Nb2CS2 contact to single-layer ZrNCl
functional: r2SCAN+rVV10
energy per unit area to separate the interface into unrelaxed slabs: 0.258 J m-2
monolayer–substrate separation: 3.32 Å
contact work function: 5.67 eV
vacuum-level shift ΔE_vac upon sheet adsorption: -0.0964 eV

Re(0001) contact to single-layer InSe
functional: r2SCAN+rVV10
remark: the sheet didn't stay whole
energy per unit area to separate the interface into unrelaxed slabs: 2.05 J m-2
monolayer–substrate separation: 2.32 Å
contact work function: 5.03 eV

Pd(111) contact to single-layer ZrS2
functional: r2SCAN+rVV10
energy per unit area to separate the interface into unrelaxed slabs: 1.555 J m-2
monolayer–substrate separation: 2.004 Å
contact work function: 5.302 eV
vacuum-level shift ΔE_vac upon sheet adsorption: 0.163 eV

Ag(100) contact to single-layer MoTe2
functional: r2SCAN+rVV10
energy per unit area to separate the interface into unrelaxed slabs: 0.768 J m-2
monolayer–substrate separation: 2.80 Å
contact work function: 4.36 eV

Pb(111) contact to single-layer BiOCl
functional: r2SCAN+rVV10
energy per unit area to separate the interface into unrelaxed slabs: 0.294 J m-2
monolayer–substrate separation: 3.34 Å
contact work function: 3.80 eV
vacuum-level shift ΔE_vac upon sheet adsorption: 0.525 eV

1T-TaS2 contact to single-layer WS2
functional: r2SCAN+rVV10
energy per unit area to separate the interface into unrelaxed slabs: 0.307 J m-2
monolayer–substrate separation: 3.27 Å
contact work function: 5.20 eV

monolayer h-BN on IrO2(110)
functional: r2SCAN+rVV10
energy per unit area to separate the interface into unrelaxed slabs: 1.366 J m-2
monolayer–substrate separation: 1.959 Å
contact work function: 6.013 eV
vacuum-level shift ΔE_vac upon sheet adsorption: -0.382 eV

In(101) contact to single-layer ZrS3
functional: r2SCAN+rVV10
energy per unit area to separate the interface into unrelaxed slabs: 0.441 J m-2
monolayer–substrate separation: 3.169 Å
contact work function: 3.926 eV
vacuum-level shift ΔE_vac upon sheet adsorption: 0.785 eV

CoSi2(111) contact to single-layer Bi2Se3
functional: r2SCAN+rVV10
energy per unit area to separate the interface into unrelaxed slabs: 0.370 J m-2
monolayer–substrate separation: 2.91 Å
contact work function: 5.22 eV
vacuum-level shift ΔE_vac upon sheet adsorption: -0.168 eV

Pt(100) contact to single-layer HfS2
functional: r2SCAN+rVV10
remark: the sheet didn't stay whole
energy per unit area to separate the interface into unrelaxed slabs: 1.857 J m-2
monolayer–substrate separation: 2.118 Å
contact work function: 5.820 eV
vacuum-level shift ΔE_vac upon sheet adsorption: -0.565 eV

AuIn2(111) contact to single-layer phosphorene
functional: r2SCAN+rVV10
energy per unit area to separate the interface into unrelaxed slabs: 0.589 J m-2
monolayer–substrate separation: 2.73 Å
contact work function: 4.23 eV
vacuum-level shift ΔE_vac upon sheet adsorption: 0.187 eV

Ca2N contact to single-layer phosphorene
functional: r2SCAN+rVV10
remark: the sheet didn't stay whole
energy per unit area to separate the interface into unrelaxed slabs: 1.92 J m-2
monolayer–substrate separation: 2.64 Å
contact work function: 3.59 eV
vacuum-level shift ΔE_vac upon sheet adsorption: 0.683 eV

Cr(110) contact to single-layer WSi2N4
functional: r2SCAN+rVV10
energy per unit area to separate the interface into unrelaxed slabs: 0.929 J m-2
monolayer–substrate separation: 2.20 Å
contact work function: 5.06 eV
vacuum-level shift ΔE_vac upon sheet adsorption: -1.75 eV

ZrSiTe contact to single-layer WS2
functional: r2SCAN+rVV10
energy per unit area to separate the interface into unrelaxed slabs: 0.287 J m-2
monolayer–substrate separation: 3.523 Å
contact work function: 4.885 eV
vacuum-level shift ΔE_vac upon sheet adsorption: 0.058 eV

Ta(100) contact to single-layer MoTe2
functional: r2SCAN+rVV10
remark: the sheet didn't stay whole
energy per unit area to separate the interface into unrelaxed slabs: 1.97 J m-2
monolayer–substrate separation: 2.55 Å
contact work function: 3.94 eV
vacuum-level shift ΔE_vac upon sheet adsorption: 0.307 eV

monolayer PtSe2 on Sn(101)
functional: r2SCAN+rVV10
energy per unit area to separate the interface into unrelaxed slabs: 0.505 J m-2
monolayer–substrate separation: 2.74 Å
contact work function: 4.300 eV
vacuum-level shift ΔE_vac upon sheet adsorption: 0.524 eV